Cs4CuAuP2 (C2/m) by r²SCAN+rVV10 -> conduction-band density-of-states effective mass 0.65 m0, conduction-band effective DOS at 300 K 1.3e+19 cm⁻³, energy separation between the two lowest conduction bands 0.85 eV, hole eff. mass 1.2 m0, valence-band density-of-states effective mass 1.3 m0, effective density of states for holes at T = 300 K 3.7e+19 cm⁻³
Cs3In2Br9 (P63/mmc) by r²SCAN+rVV10 -> conduction-band density-of-states effective mass 0.77 m0, conduction-band effective DOS at 300 K 1.7e+19 cm⁻³, energy separation between the two lowest conduction bands 0.00 eV, hole eff. mass 2.8 m0, valence-band density-of-states effective mass 3.3 m0, effective density of states for holes at T = 300 K 1.5e+20 cm⁻³
orthorhombic CaS3Sn (Pnma) by DFT (r2SCAN) -> conduction-band density-of-states effective mass 0.99 m0, conduction-band effective DOS at 300 K 2.5e+19 cm⁻³, energy separation between the two lowest conduction bands 0.14 eV, hole eff. mass 0.86 m0, valence-band density-of-states effective mass 2.9 m0, effective density of states for holes at T = 300 K 1.2e+20 cm⁻³
triclinic C10H12N6O4S2 (P-1) by r²SCAN+rVV10 -> conduction-band density-of-states effective mass 4.9 m0, conduction-band effective DOS at 300 K 2.7e+20 cm⁻³, energy separation between the two lowest conduction bands 0.00 eV, valence-band density-of-states effective mass 16 m0, effective density of states for holes at T = 300 K 1.7e+21 cm⁻³, valence-band separation Ev1 − Ev2 0.20 eV
rhombohedral Ba6Lu2O18W3 (R-3m) by DFT (r2SCAN) -> conduction-band density-of-states effective mass 7.0 m0, conduction-band effective DOS at 300 K 4.7e+20 cm⁻³, energy separation between the two lowest conduction bands 0.04 eV, hole eff. mass 3.9 m0, valence-band density-of-states effective mass 6.7 m0, effective density of states for holes at T = 300 K 4.3e+20 cm⁻³
hexagonal MnMoS4 (P-6m2) by r²SCAN+rVV10 -> conduction-band density-of-states effective mass 3.9 m0, conduction-band effective DOS at 300 K 1.9e+20 cm⁻³, energy separation to the next conduction band of the same spin 0.00 eV, hole eff. mass 0.72 m0, valence-band density-of-states effective mass 0.74 m0, effective density of states for holes at T = 300 K 1.6e+19 cm⁻³
triclinic BBaS3 (P1) by r²SCAN+rVV10 -> conduction-band density-of-states effective mass 1.3 m0, conduction-band effective DOS at 300 K 3.8e+19 cm⁻³, energy separation between the two lowest conduction bands 0.86 eV, hole eff. mass 2.1 m0, valence-band density-of-states effective mass 2.6 m0, effective density of states for holes at T = 300 K 1e+20 cm⁻³
monoclinic CuLi2O4Pd (P2/m) by DFT (r2SCAN) -> conduction-band density-of-states effective mass 0.88 m0, conduction-band effective DOS at 300 K 2.1e+19 cm⁻³, energy separation to the next conduction band of the same spin 0.13 eV, hole eff. mass 4.6 m0, valence-band density-of-states effective mass 6.0 m0, effective density of states for holes at T = 300 K 3.7e+20 cm⁻³
NaYTeS (R3m) by r²SCAN+rVV10 -> conduction-band density-of-states effective mass 1.5 m0, conduction-band effective DOS at 300 K 4.5e+19 cm⁻³, energy separation between the two lowest conduction bands 2.07 eV, hole eff. mass 0.65 m0, valence-band density-of-states effective mass 1.5 m0, effective density of states for holes at T = 300 K 4.6e+19 cm⁻³
BaTe (P63/mmc) by r²SCAN+rVV10 -> conduction-band density-of-states effective mass 1.2 m0, conduction-band effective DOS at 300 K 3.5e+19 cm⁻³, energy separation between the two lowest conduction bands 1.71 eV, hole eff. mass 0.39 m0, valence-band density-of-states effective mass 0.65 m0, effective density of states for holes at T = 300 K 1.3e+19 cm⁻³
orthorhombic MgO6Pb2W by DFT (r2SCAN) -> conduction-band density-of-states effective mass 2.2 m0, conduction-band effective DOS at 300 K 8.3e+19 cm⁻³, energy separation between the two lowest conduction bands 0.00 eV, hole eff. mass 0.69 m0, valence-band density-of-states effective mass 0.73 m0, effective density of states for holes at T = 300 K 1.6e+19 cm⁻³
monoclinic CoHfLi4O6 (C2) by r²SCAN+U -> conduction-band density-of-states effective mass 4.7 m0, conduction-band effective DOS at 300 K 2.6e+20 cm⁻³, energy separation to the next conduction band of the same spin 0.05 eV, hole eff. mass 5.4 m0, valence-band density-of-states effective mass 6.6 m0, effective density of states for holes at T = 300 K 4.2e+20 cm⁻³
Li2YPuTe4 (P2/m) by r²SCAN+rVV10 -> conduction-band density-of-states effective mass 12 m0, conduction-band effective DOS at 300 K 1e+21 cm⁻³, energy separation to the next conduction band of the same spin 0.02 eV, hole eff. mass 0.58 m0, valence-band density-of-states effective mass 0.83 m0, effective density of states for holes at T = 300 K 1.9e+19 cm⁻³
tetragonal O7Os2Rb2Sr (I4/mmm) by DFT (r2SCAN) -> conduction-band density-of-states effective mass 4.3 m0, conduction-band effective DOS at 300 K 2.2e+20 cm⁻³, energy separation to the next conduction band of the same spin 0.00 eV, hole eff. mass 3.2 m0, valence-band density-of-states effective mass 7.0 m0, effective density of states for holes at T = 300 K 4.7e+20 cm⁻³
monoclinic In2LaSe4Y (P2/m) by r²SCAN+rVV10 -> conduction-band density-of-states effective mass 0.93 m0, conduction-band effective DOS at 300 K 2.2e+19 cm⁻³, energy separation between the two lowest conduction bands 0.17 eV, hole eff. mass 0.28 m0, valence-band density-of-states effective mass 0.29 m0, effective density of states for holes at T = 300 K 4e+18 cm⁻³
CsAlBr4 (Pnma) by r²SCAN+rVV10 -> conduction-band density-of-states effective mass 0.39 m0, conduction-band effective DOS at 300 K 6e+18 cm⁻³, energy separation between the two lowest conduction bands 0.37 eV, hole eff. mass 3.7 m0, valence-band density-of-states effective mass 6.8 m0, effective density of states for holes at T = 300 K 4.5e+20 cm⁻³
rhombohedral O3SnSr (R-3c) by DFT (r2SCAN) -> conduction-band density-of-states effective mass 0.34 m0, conduction-band effective DOS at 300 K 5.1e+18 cm⁻³, energy separation between the two lowest conduction bands 3.64 eV, hole eff. mass 1.8 m0, valence-band density-of-states effective mass 4.3 m0, effective density of states for holes at T = 300 K 2.3e+20 cm⁻³
orthorhombic CoCuS4Zr (Imma) by DFT (r2SCAN) -> conduction-band density-of-states effective mass 1.9 m0, conduction-band effective DOS at 300 K 6.7e+19 cm⁻³, energy separation between the two lowest conduction bands 0.00 eV, hole eff. mass 0.93 m0, valence-band density-of-states effective mass 2.0 m0, effective density of states for holes at T = 300 K 7.3e+19 cm⁻³
monoclinic AgBiNaRb (P21/m) by r²SCAN+rVV10 -> conduction-band density-of-states effective mass 0.48 m0, conduction-band effective DOS at 300 K 8.4e+18 cm⁻³, energy separation between the two lowest conduction bands 0.07 eV, hole eff. mass 1.5 m0, valence-band density-of-states effective mass 2.4 m0, effective density of states for holes at T = 300 K 9.2e+19 cm⁻³
monoclinic AgCr3O8 (C2/m) by r²SCAN+U -> conduction-band density-of-states effective mass 11 m0, conduction-band effective DOS at 300 K 9e+20 cm⁻³, energy separation to the next conduction band of the same spin 0.01 eV, hole eff. mass 5.5 m0, valence-band density-of-states effective mass 6.8 m0, effective density of states for holes at T = 300 K 4.4e+20 cm⁻³
monoclinic C4H8ClNO2S (P21/c) by r²SCAN+rVV10 -> conduction-band density-of-states effective mass 8.5 m0, conduction-band effective DOS at 300 K 6.2e+20 cm⁻³, energy separation between the two lowest conduction bands 0.00 eV, hole eff. mass 5.8 m0, valence-band density-of-states effective mass 12 m0, effective density of states for holes at T = 300 K 1.1e+21 cm⁻³
CaFe2O4-type BaDy2O4 by DFT (r2SCAN) -> conduction-band density-of-states effective mass 0.71 m0, conduction-band effective DOS at 300 K 1.5e+19 cm⁻³, energy separation between the two lowest conduction bands 0.42 eV, hole eff. mass 3.0 m0, valence-band density-of-states effective mass 3.2 m0, effective density of states for holes at T = 300 K 1.4e+20 cm⁻³
trigonal As2Bi4S3 (P-3m1) by r²SCAN+rVV10 -> conduction-band density-of-states effective mass 0.35 m0, conduction-band effective DOS at 300 K 5.2e+18 cm⁻³, energy separation between the two lowest conduction bands 0.47 eV, hole eff. mass 0.42 m0, valence-band density-of-states effective mass 2.4 m0, effective density of states for holes at T = 300 K 9.1e+19 cm⁻³
monoclinic GaInO5Sn (P2/m) by DFT (r2SCAN) -> conduction-band density-of-states effective mass 0.25 m0, conduction-band effective DOS at 300 K 3.2e+18 cm⁻³, energy separation between the two lowest conduction bands 1.85 eV, hole eff. mass 11 m0, valence-band density-of-states effective mass 12 m0, effective density of states for holes at T = 300 K 1.1e+21 cm⁻³
AgSbSe2F6 (C2/c) by DFT (r2SCAN) -> conduction-band density-of-states effective mass 1.9 m0, conduction-band effective DOS at 300 K 6.6e+19 cm⁻³, energy separation between the two lowest conduction bands 0.09 eV, hole eff. mass 8.9 m0, valence-band density-of-states effective mass 8.7 m0, effective density of states for holes at T = 300 K 6.4e+20 cm⁻³
monoclinic C17H17O5P (P21) by r²SCAN+rVV10 -> conduction-band density-of-states effective mass 19 m0, conduction-band effective DOS at 300 K 2e+21 cm⁻³, energy separation between the two lowest conduction bands 0.00 eV, hole eff. mass 5.9 m0, valence-band density-of-states effective mass 5.2 m0, effective density of states for holes at T = 300 K 3e+20 cm⁻³